Simulation summary

## rhombohedral HgSe$_{2}$Ti [No. 160]
r2SCAN results
unit cell volume (hexagonal axes, 12 atoms): 302.1 Å³

## rhombohedral CoCu$_{4}$Ni$_{3}$ [No. 160]
PBEsol results
unit cell volume (hexagonal axes): 259.2 Å³
number of formula units Z: 3

## RhAlCu2 [Pmm2]
optPBE-vdW results
unit cell volume: 107.4 Å³
number of formula units Z: 2

## monoclinic KLi$_{3}$O$_{4}$Th [No. 11]
r2SCAN results
unit cell volume: 223.4 Å³
number of formula units Z: 2
volume per atom: 12.41 Å³

## ZrW2Si2 [P4/mbm]
r2SCAN+SOC results
unit cell volume (Z = 2): 156.4 Å³

## hexagonal Co$_{3}$Ge$_{2}$SiTi$_{3}$ [No. 189]
MACE-MPA-0 (machine-learned potential) results
unit cell volume (9 atoms): 121.4 Å³
volume per atom: 13.49 Å³

## triclinic C$_{15}$H$_{11}$NO$_{2}$ [No. 2]
r2SCAN+rVV10 results
unit cell volume: 542.9 Å³
number of atoms in the cell: 58

## tetragonal Cu$_{4}$Pd$_{5}$ [No. 139]
HSE06 results
unit cell volume (18 atoms): 247.8 Å³